Computed values

We ran DSH on cubic K₂O₆PoZr (Fm3̄m, cubic) and found that its computed smallest direct gap is 3.084 eV. When F-43m BN(110) on Fm-3m Pt(100) is calculated with r2SCAN+rVV10 (remark: this method missed its lab check), the static permittivity of the film along the normal is 7.14.